Computed values

When MgZr3Rh4 (space group R-3m) is calculated with DFT (r2SCAN), the unit cell volume (hexagonal axes) is 410.9 Å³ and the number of formula units Z is 3.